Task: estimate the DFT-r2SCAN result for AuAsF6 (Ia-3).
Answer: mean Bader charge (Au) 0.86 e, mean Bader charge (As) 3.24 e and mean Bader charge (F) -0.68 e

Q: What does DFT-r2SCAN give for ScV5Si5 (C2/m)?
A: The mean Bader charge (Sc) is 1.47 e, the mean Bader charge (V) is 0.81 e and the mean Bader charge (Si) is -1.10 e.

Task: estimate the DFT-r2SCAN result for Hf2Zr2C3 (C2/m).
Answer: mean Bader charge (Hf) 1.49 e, mean Bader charge (Zr) 1.79 e and mean Bader charge (C) -2.19 e

Q: What does r²SCAN+U give for Ra2LaCu2TaO8 (P4/mmm)?
A: The mean Bader charge (Ra) is 1.63 e, the mean Bader charge (La) is 2.13 e, the mean Bader charge (Cu) is 1.08 e, the mean Bader charge (Ta) is 2.99 e and the mean Bader charge (O) is -1.32 e.